Within r2SCAN, quasi-harmonic to first order, at constant pressure, with the electrons' part, if any, Sc2Si [Pnma] is found to have a Cp(300 K) from r2SCAN of 70.5 J/(mol K).
Within r2SCAN+rVV10, Sn₄SbTe₃ [I4/mmm, No. 139] is found to have an E_hull of 22 meV per atom, an energy of cohesion of 3.22 eV/atom, a total density of states (TDOS) at EF of 0.41 per eV per atom, an unrenormalised electronic heat capacity coefficient of 7.68 mJ/(mol K²), a volumetric mass density of 6.64 g/cm^3 and a spin-orbit-corrected formation energy per atom of -0.185 eV/atom.
RuV₅Ge₂ [P4̄m2, No. 115] was studied in r2SCAN meta-GGA, where its E_hull equals 0.0 meV per atom, its energy of cohesion equals 5.15 eV/atom, its total density of states (TDOS) at EF equals 0.52 per eV per atom, its unrenormalised electronic heat capacity coefficient equals 9.68 mJ/(mol K²) and its volumetric mass density equals 7.90 g/cm^3.
CuRu₃Hf₄ [Pmmm, No. 47] was studied in r2SCAN meta-GGA, where its E_hull equals 38 meV per atom, its energy of cohesion equals 6.68 eV/atom, its total density of states (TDOS) at EF equals 0.46 per eV per atom, its unrenormalised electronic heat capacity coefficient equals 8.64 mJ/(mol K²), its volumetric mass density equals 13.31 g/cm^3 and its spin-orbit-corrected formation energy per atom equals -0.663 eV/atom.
Within r2SCAN meta-GGA, YOsPO [P4/nmm] is found to have an E_hull of 14 meV per atom, an energy of cohesion of 6.68 eV/atom, a total density of states (TDOS) at EF of 0.19 per eV per atom, an unrenormalised electronic heat capacity coefficient of 1.76 mJ/(mol K²), a volumetric mass density of 8.63 g/cm^3 and a spin-orbit-corrected formation energy per atom of -2.049 eV/atom.
V₃GeC₂ [P6₃/mmc, No. 194] was studied in PBEsol+DMFT at 600 K with a fixed double counting, where its spectral weight on magnetic ions normalised to the total at the poorer edge of the DMFT energy gap, assigned 0 if there is no gap or a broad band sets it equals 0.00 % and its electronic heat capacity coefficient by DMFT equals 14.76 mJ/(mol K²).
Within PET-MAD, harmonic, at constant volume, on a structure that the potential relaxed and DFT didn't, PtBiS₃ [P3, No. 143] is found to have a harmonic vibrational heat capacity at T = 298 K using a machine-learning force field (MLFF) of 114.5 J/(mol K).
Pd₅Sb₂Se₂ [C2/m, No. 12] was studied in r2SCAN meta-GGA, where its E_hull equals 120 meV per atom, its energy of cohesion equals 3.72 eV/atom, its total density of states (TDOS) at EF equals 0.42 per eV per atom, its unrenormalised electronic heat capacity coefficient equals 9.00 mJ/(mol K²), its volumetric mass density equals 8.60 g/cm^3 and its spin-orbit-corrected formation energy per atom equals -0.307 eV/atom.
Within r2SCAN meta-GGA, Ru₂NiY₄ [R3̄m, No. 166] is found to have an E_hull of 55 meV per atom, an energy of cohesion of 5.11 eV/atom, a total density of states (TDOS) at EF of 0.47 per eV per atom, an unrenormalised electronic heat capacity coefficient of 7.84 mJ/(mol K²) and a volumetric mass density of 6.66 g/cm^3.
Within PBEsol+DMFT, D019 Fe3Sn [P63/mmc] (+1% uniaxial strain along [1-100], other dimensions held) is found to have a linear specific heat coefficient γ of 195.76 mJ/(mol K²).
LaB₂C₂ [P4/mbm, No. 127] was studied in r2SCAN meta-GGA, where its vib. entropy (50 K) equals 4.5 J/(mol K), its vib. entropy (100 K) equals 16.5 J/(mol K), its vib. entropy (200 K) equals 42.5 J/(mol K), its vib. entropy (298 K) equals 67.0 J/(mol K), its vib. entropy (600 K) equals 129.0 J/(mol K) and its vib. entropy (1000 K) equals 185.5 J/(mol K).
Within r2SCAN meta-GGA, RuY₆Se₅ [C2/m, No. 12] is found to have an E_hull of 0.0 meV per atom, an energy of cohesion of 5.41 eV/atom, a total density of states (TDOS) at EF of 0.45 per eV per atom, an unrenormalised electronic heat capacity coefficient of 12.7 mJ/(mol K²) and a volumetric mass density of 5.75 g/cm^3.
Hf4NbZn3 [P4/mmm] was studied in r2SCAN meta-GGA, where its E_hull equals 41 meV per atom, its energy of cohesion equals 4.70 eV/atom, its total density of states (TDOS) at EF equals 0.81 per eV per atom, its unrenormalised electronic heat capacity coefficient equals 15.20 mJ/(mol K²), its volumetric mass density equals 11.33 g/cm^3 and its spin-orbit-corrected formation energy per atom equals -0.160 eV/atom.
Within PBEsol+DMFT, Ni₂PtCo₃ [P2/m, No. 10] (+2.25% strain along the [010] axis, no transverse cell relaxation) is found to have a linear specific heat coefficient γ of 122.70 mJ/(mol K²).
AgNa₂Cs₃F₉ [P3̄m1, No. 164] was studied in r2SCAN meta-GGA, where its E_hull equals 21 meV per atom, its energy of cohesion equals 3.37 eV/atom, its total density of states (TDOS) at EF equals 0.59 per eV per atom, its unrenormalised electronic heat capacity coefficient equals 21.0 mJ/(mol K²) and its volumetric mass density equals 4.51 g/cm^3.
RuSc₆Se₂ [P6̄2m, No. 189] was studied in PBEsol+DMFT, where its linear specific heat coefficient γ equals 17.541 mJ/(mol K²).
SnBeAsP [Cc, No. 9] was studied in r2SCAN meta-GGA, where its Cv (T = 50 K) equals 19.6 J/(mol K), its Cv (T = 100 K) equals 43.6 J/(mol K), its Cv (T = 200 K) equals 71.6 J/(mol K), its Cv (T = 298 K) equals 84.4 J/(mol K), its Cv (T = 600 K) equals 95.2 J/(mol K) and its Cv (T = 1000 K) equals 98.0 J/(mol K).
Ga₃Ag₃Mg₂ [Pmmm, No. 47] was studied in r2SCAN meta-GGA, where its E_hull equals 41 meV per atom, its energy of cohesion equals 2.65 eV/atom, its total density of states (TDOS) at EF equals 0.29 per eV per atom, its unrenormalised electronic heat capacity coefficient equals 5.60 mJ/(mol K²) and its volumetric mass density equals 6.95 g/cm^3.
TcWTi [Cmcm, No. 63] was studied in r2SCAN meta-GGA, where its E_hull equals 0.0 meV per atom, its energy of cohesion equals 6.71 eV/atom, its total density of states (TDOS) at EF equals 0.41 per eV per atom, its unrenormalised electronic heat capacity coefficient equals 2.91 mJ/(mol K²), its volumetric mass density equals 11.97 g/cm^3 and its spin-orbit-corrected formation energy per atom equals -0.397 eV/atom.
BaRh6B4 [P6/mmm] was studied in first-order quasi-harmonic phonons in HSE06 (with r2SCAN's k-mesh correction), where its orientationally averaged CLTE at T = 300 K calculated with HSE06 equals 7.7 ppm/K, its HSE06 average coefficient of linear thermal expansion between 300 and 1000 K equals 8.9 ppm/K, its thermodynamic Grüneisen parameter at 300 K calculated with the HSE06 hybrid functional equals 1.76, its HSE06 thermal pressure coefficient at 300 K equals 4.34 MPa/K, its KR (300 K, HSE06) equals 183.9 GPa and its specific heat at constant pressure at 300 K calculated with HSE06 equals 235 J/(mol K).
Within r2SCAN+U, denningite-type MnCuTe₄O₁₀ is found to have a Cv (T = 50 K) of 67 J/(mol K), a Cv (T = 100 K) of 150 J/(mol K), a Cv (T = 200 K) of 256 J/(mol K), a Cv (T = 298 K) of 312 J/(mol K), a Cv (T = 600 K) of 371 J/(mol K) and a Cv (T = 1000 K) of 389 J/(mol K).
Ga₂PtIrLa [P4/nmm, No. 129] was studied in r2SCAN meta-GGA, where its E_hull equals 0.0 meV per atom, its energy of cohesion equals 5.47 eV/atom, its total density of states (TDOS) at EF equals 0.47 per eV per atom, its unrenormalised electronic heat capacity coefficient equals 5.55 mJ/(mol K²), its volumetric mass density equals 11.52 g/cm^3 and its spin-orbit-corrected formation energy per atom equals -0.967 eV/atom.
Within PBEsol+DMFT, a RuTi₃(110) slab [Fm3̄m, No. 225] (6.6 Å thick film) is found to have a linear specific heat coefficient γ of 24.328 mJ/(mol K²).
Os₂NiBa₄O₁₂ [R3̄m, No. 166] was studied in r2SCAN+U, where its E_hull equals 0.0 meV per atom, its total density of states (TDOS) at EF equals 0.27 per eV per atom, its unrenormalised electronic heat capacity coefficient equals 12.2 mJ/(mol K²), its volumetric mass density equals 7.58 g/cm^3 and its spin-orbit-corrected formation energy per atom equals -2.203 eV/atom.